Crystal & Space group & Method & Result \\
\hline
GeSi$_6$C$_7$ & Imm2 & GFN1-xTB (tight binding) & unit cell volume (28 atoms) 319.3 Å³ \\
SrLaNi4Si2 & P-6m2 & DFT-r2SCAN & unit cell volume (Z = 1) 143.0 Å³; volume per atom 17.88 Å³ \\
LuNiC$_2$ & Amm2 & HSEsol & unit cell volume 89.44 Å³; number of atoms in the cell 8 \\
LaSc$_2$Si & Cmcm & PET-MAD-S 1.6 (machine-learned potential) & unit cell volume 404.6 Å³; number of formula units Z 4 \\
3C-SiC & F-43m & PBE+D2 & unit cell volume 82.52 Å³; number of formula units Z 4 \\
zinc blende SiGe & - & MACE-MPA-0 (machine-learned potential) & unit cell volume 173.6 Å³; number of formula units Z 4; volume per atom 21.70 Å³ \\
AgSeO2F & P21/m & vdW-DF-cx & unit cell volume 155.5 Å³; number of formula units Z 2 \\
LaNiMn$_2$N$_3$ & P4/nmm & DFT-r2SCAN & unit cell volume (14 atoms) 172.5 Å³ \\
antifluorite lithium selenide & - & DFT-PBE & unit cell volume (Z = 4) 217.5 Å³ \\
CdZnSeTe & P3m1 & Stillinger-Weber (force field) & unit cell volume 111.3 Å³; number of formula units Z 1 \\
CsRb$_3$Pb$_2$Sb$_4$ & Amm2 & DFT-r2SCAN & unit cell volume 888.8 Å³; number of formula units Z 2 \\
BeZnTe$_2$ & R3m & r²SCAN+D3(BJ)-ATM+SOC & unit cell volume (hexagonal axes, 12 atoms) 302.9 Å³; volume per atom 25.24 Å³ \\
Al2PSb & R3m & MACE-MPA-0 (machine-learned potential) & unit cell volume (hexagonal axes) 296.6 Å³; number of formula units Z 3; volume per atom 24.72 Å³ \\
phi-AgIn$_2$ & - & vdW-DF3-opt1 & unit cell volume (Z = 4) 266.1 Å³ \\
aktashite (Cu$_6$Hg$_3$As$_4$S$_{12}$) & - & PET-MAD-S 1.6 (machine-learned potential) & unit cell volume (hexagonal axes) 1537 Å³; number of formula units Z 3 \\
CaCd$_2$ZnTe$_4$ & R3m & DFT (LDA) & unit cell volume (hexagonal axes, Z = 3) 808.9 Å³; volume per atom 33.70 Å³ \\